| Crystal | Symmetry | Method | Result |
|---|---|---|---|
| tetragonal Cu2OSe | I-42d | DFT (PBEsol) | cell volume (16 atoms) 235.2 Å³; volume per atom 14.70 Å³ |
| trigonal Ru6CN2 | P312 | DFT (PBEsol) | volume of the conventional unit cell 100.3 Å³; number of atoms in the cell 9 |
| monoclinic Mg4SrS5 | C2/m | DFT (PBEsol) | conventional cell volume (Z = 2) 384.2 Å³; volume per atom 19.21 Å³ |
| tetragonal BiLi2Cl5 | I4/m | DFT (LDA) | unit cell volume 362.6 Å³; number of atoms in the cell 16; volume per atom 22.66 Å³ |
| hexagonal Ir3PrB2 | P6/mmm | DFT (PBEsol) | unit cell volume (Z = 1) 81.48 Å³ |
| BaO4IBr | Aea2 | DFT (PBEsol) | volume of the conventional unit cell (Z = 4) 547.2 Å³; volume per atom 19.54 Å³ |
| infinite-layer CuBaO2 | - | r²SCAN+U | unit cell volume 60.56 Å³; number of atoms in the cell 4 |
| hexagonal AuTa4C2P | P-6m2 | hybrid DFT (HSE06) | unit cell volume 112.3 Å³; number of atoms in the cell 8 |
| tetragonal Co2TiP2 | I4/mmm | DFT (PBEsol) | unit cell volume (Z = 2) 117.4 Å³ |
| monoclinic TaLi2NaO4 | C2/c | DFT (r2SCAN) | unit cell volume (Z = 8) 665.6 Å³ |
| orthorhombic AgCuY2 | Amm2 | SOGGA | cell volume (Z = 2) 177.3 Å³; volume per atom 22.16 Å³ |
| trigonal Ag2LaLiP2 | P-3m1 | DFT (PBEsol) | conventional cell volume 108.8 Å³; number of formula units Z 1 |